Computed values

According to MACE-MPA-0 (machine-learned potential), tetragonal CoFe₂NiPt₂ in P4mm, #99 has an average volume per atom of 13 Å³/atom.